DFT results

WMoRu3Rh3 (Amm2) by HISS => theoretical electronic band gap 0.00 eV
Hf2InGa (Amm2) by DFT-HSE06 => theoretical electronic band gap 0.00 eV
Zn8S5Se2Te (P3m1, No. 156), +1.5% biaxial strain in the (0001) plane by DFT-PBEsol => theoretical electronic band gap 0.23 eV
BaAl4As2O12 (I4/m, No. 87) by DFT-HSE06 => theoretical electronic band gap 5.92 eV